Calculated properties

Task: estimate the DFT (r2SCAN) result for Cu2Ni5Cr (I4/mmm).
Answer: bulk modulus B0 194 GPa

Q: What does HSE06 + SOC give for electrons as charge carriers in InAgTe2 (Pna2_1)?
A: The thermoelectric power (TEP) at 600 K with doping of 1e+18 per cubic centimetre is -280 μV K⁻¹ and the thermoelectric power (TEP) at 600 K with doping of 1e+19 per cubic centimetre is -117 μV K⁻¹.

Q: What does rVV10 give for H8N2IBr (P4mm)?
A: The calculated energy band gap is 3.43 eV.

Q: What does hybrid DFT (HSE06) give for Al4CaS7 (Pmn2_1)?
A: The calculated energy band gap is 4.52 eV.

Task: estimate the r2SCAN+rVV10 result for Zn3TeSe2O4 (P1).
Answer: calculated energy band gap 1.05 eV

Q: What does DFT (r2SCAN) give for RuMnNbTa (P4mm)?
A: The elastic constant C11 is 434 GPa, the elastic constant C12 is 155 GPa, the elastic constant C13 is 174 GPa, the elastic constant C33 is 401 GPa, the elastic constant C44 is 85.7 GPa and the elastic constant C66 is 89.4 GPa.

Q: What does HSE12 give for InCu3 (I4/mmm)?
A: The minimum optical phonon frequency ω_min at the Γ point (imaginary modes negative) is 106.7 cm⁻¹.

Task: estimate the r2SCAN+rVV10 result for the (11-20) surface of NiRu3Mo2 (P3m1) (6.8 Å thick layer).
Answer: WF 4.31 eV

Task: estimate the DFT (r2SCAN) result for Zn15Mg2Sr2 (R-3m).
Answer: reflectance at a wavelength of 450 nm 74 %, reflectance at a wavelength of 550 nm 74 %, reflectance at a wavelength of 633 nm 73 % and reflectance at a wavelength of 650 nm 72 %

Q: What does r2SCAN+rVV10 give for VScAsSe2 (P2/c)?
A: The density is 5.03 g/cm3 and the cohesive energy per atom is 4.68 eV atom⁻¹.

Q: What does r2SCAN+rVV10 give for Ta2CuS4 (P3m1)?
A: The elastic constant C11 is 212 GPa, the elastic constant C12 is 61.1 GPa, the elastic constant C13 is 19.9 GPa, the elastic constant C33 is 97.7 GPa, the elastic constant C44 is 16.2 GPa and the elastic constant C14 is -0.5 GPa.

Task: estimate the r2SCAN+rVV10 result for GaInBa2N (P2_1/m).
Answer: lightness (L*) 67, a* coordinate in CIELAB color space -4, CIE b* 3 and colour coordinate C* (CIELAB) 5

Q: What does r2SCAN+rVV10 give for amorphous niobium titanium tungsten silicon oxide (Ti/(Nb+Ti+W+Si) = 0.38, W/(Nb+Ti+W+Si) = 0.11, Si/(Nb+Ti+W+Si) = 0.07) (remark: a learned potential made the glass)?
A: The average Born dynamical charge of niobium is 6.29 e, the average Born dynamical charge of oxygen is -2.46 e, the average Born dynamical charge of silicon is 4.34 e, the average Born dynamical charge of titanium is 5.22 e and the average Born dynamical charge of tungsten is 6.10 e.

Task: estimate the DFT (r2SCAN) result for SrPt2Cd4 (P42/mnm).
Answer: interband part of Im ε(ω) at a photon energy of 0.5 eV 35, interband part of Im ε(ω) at a photon energy of 0.75 eV 34, interband part of Im ε(ω) at a photon energy of 1 eV 30, interband part of Im ε(ω) at a photon energy of 1.25 eV 19, interband part of Im ε(ω) at a photon energy of 1.5 eV 21 and interband part of Im ε(ω) at a photon energy of 2 eV 14

Task: estimate the r2SCAN + SOC result for electrons in Ca2P2Se6 (P21/c).
Answer: thermoelectric power (TEP) at 300 K with doping of 1e+18 per cubic centimetre -611 μV K⁻¹, thermoelectric power (TEP) at 300 K with doping of 1e+19 per cubic centimetre -413 μV K⁻¹, thermoelectric power (TEP) at 300 K with doping of 1e+20 per cubic centimetre -226 μV K⁻¹ and thermoelectric power (TEP) at 300 K with doping of 1e+21 per cubic centimetre -89 μV K⁻¹

Task: estimate the hybrid DFT (HSE06) result for the (11-20) surface of RuMoGe (P-6m2) (6.3 Å thick layer) (remark: doubtful: it includes the strain energy of another functional's geometry).
Answer: surface energy per unit area 2.44 J/m^2